Simulation summary

When HfAs (#63) is calculated with DFT (r2SCAN), the volume of the conventional unit cell (24 atoms) is 462.7 Å³.
We ran EAM (force field) on Ag$_{2}$Al (#129) and found that its unit cell volume (6 atoms) is 101.0 Å³ and its volume per atom is 16.84 Å³.
When In$_{2}$S$_{2}$Te (#109) is calculated with PET-MAD-S 1.6 (machine-learned potential), the unit cell volume is 635.3 Å³ and the number of formula units Z is 4.
When PdCd$_{3}$ (#221) is calculated with DFT-PBEsol, the cell volume (4 atoms) is 72.31 Å³.